Crystal & Symmetry & System & Method & Remark & Result \\
\hline
intermetallic Sc₃FeAu₂ & P4/mmm & - & r2SCAN & - & mean atomic volume 18.4 Å^3/atom \\
YPdAl5 & P4/mmm & - & rVV10 & - & mean atomic volume 18.6 Å^3/atom \\
Mg₂GeO₄ & Pnma & - & r2SCAN & - & Mg RMS displacement per axis at 0 K 0.050 angstrom; Ge RMS displacement per axis at 0 K 0.035 angstrom; O RMS displacement per axis at 0 K 0.053 angstrom \\
SrMn(SeO₄)₂ & R-3 & - & r2SCAN+U & - & compression modulus 58 GPa \\
CaCoB₁₄ (calcium cobalt boride) & Imma & - & r2SCAN & - & m_e*[010] 0.36 mₑ; effective electron mass in the c direction 0.62 mₑ; electron m* (∥ a) 2.0 mₑ \\
Pd2AgAl8 & C2/m & - & r2SCAN & - & elastic stiffness constant C46 -7.0 GPa \\
2H-WS₂ & - & Cl_{S}–V_{W} center & r2SCAN & Cl_S–v_W(-3) may not be converged; at or just beyond a band edge in HSE06 & triple acceptor level (−2/−3) above E_v 1.27 eV \\
Ta5B6 & Cmmm & at 600 K & r2SCAN & metallic, and in good metals electrons carry most of the heat; the lattice part leaves out scattering by electrons, so may be too high & lattice thermal conductivity along the a axis 32 W/mK; κ_L along b 17 W/mK; lattice thermal conductivity along the c axis 25 W/mK \\
TiCoSb(100) on Si(100) & - & - & r2SCAN+rVV10 with HSE06 band edges & - & valence band offset (film relative to the substrate) -0.432 eV; conduction band offset (film relative to the substrate) -0.148 eV \\
Sr2Cu2S3 & C2/m & at 300 K & r2SCAN & - & v_median of heat carriers along the axis of smallest κ 1.2 km s⁻¹; median relaxation time τ of the heat carriers in the most thermally resistive direction 7.9 ps \\
BaP₁₀ (barium phosphide) & Cmc2₁ & - & r2SCAN+SOC & - & σ_aa/τ at zero doping and T = 900 K 0.0014 ×10¹⁸ per Ω m s; ratio of b-axis electrical conductivity to relaxation time at 900 K without doping 0.0013 ×10¹⁸ per Ω m s; undoped electrical conductivity over relaxation time along the c axis at 900 K 0.0016 ×10¹⁸ per Ω m s \\
intermetallic BaZn₂Ga₂ & I4/mmm & - & r2SCAN & - & avg. Bader vol. (Ba) 26.2 Å^3; avg. Bader vol. (Zn) 20.2 Å^3; avg. Bader vol. (Ga) 21.8 Å^3 \\
amorphous Al3O3N & - & La on Al's site, mean over sites & r2SCAN & the same calculation in HSE06 failed its lab check in oxides; a learned potential made the glass & donor level (+1/0) above E_v 0.29 eV; acceptor level (0/−1) above E_v 3.84 eV \\
SrFeGe₂ (strontium iron germanide) & P2₁/m & - & r2SCAN & - & intraband plasma frequency 2.43 eV; root-mean-square Fermi velocity 3.21 ×10⁵ m/s; electrical resistivity times electron MFP 28.6 ×10⁻¹⁶ Ω m²; minimum plasma energy ħω_p 1.33 eV; ħω_p (max) 3.68 eV; product of bulk resistivity and mean free path (ρ_0λ) along the optimal axis 13.0 ×10⁻¹⁶ Ω m² \\
intermetallic Fe₅Ni & Cmmm & - & r2SCAN+SOC & - & anisotropy constant K 0.15 MJ/m³; magnetocrystalline anisotropy (MCA) 0.011 meV per magnetic atom; anisotropy field 0.15 T; magnetic hardness parameter 0.18; upper bound on (BH)_max 275 kJ/m³; total spin magnetisation (μ₀M_spin) 2.42 T \\
In₁.₅Lu₀.₅Si₂O₇ & C2/m & random solid solution & r2SCAN & - & ΔH_f -2.75 eV per atom \\
Pd₃Te₄ (palladium telluride) & C2/m & - & r2SCAN, from the optical spectrum & - & plasma frequency ω_p of the free electrons 4.26 eV \\
Li₂PbTcCl₈ (lithium lead technetium chloride) & P-1 & - & r2SCAN+rVV10 & - & size of the spin moment per technetium atom with spin-orbit interaction included 1.99 μ_B \\
Nb21S8 & I4/m & - & r2SCAN & - & avg. Bader vol. (Nb) 16.4 Å^3; avg. Bader vol. (S) 16.8 Å^3 \\
Na2AgF4 & P21/c & - & r2SCAN & - & magnetization M 0.00 Bohr magnetons per atom \\
intermetallic ZrNb₂Pt & Ama2 & external pressure of 1.5 GPa & r2SCAN & - & calculated VBM–CBM gap 0.00 eV \\
NaLi2PuCl6 & R3 & - & r2SCAN & - & mean atomic volume 23.7 Å^3/atom \\
ZnSiAsP & I2₁2₁2₁ & - & HSE06+SOC & - & thermoelectric power of the undoped crystal at 900 K with density-of-states scattering -292 uV/K \\
Ir5Sn7 & I4mm & - & r2SCAN & - & g(E_F) 0.35 per eV per atom \\